Within r²SCAN+rVV10, K2AgZnCl5 in No. 36 is found to have an energy above the convex hull of 30 meV atom⁻¹, an energy of cohesion of 3.12 eV per atom and a calculated density of 3.17 g/cm³.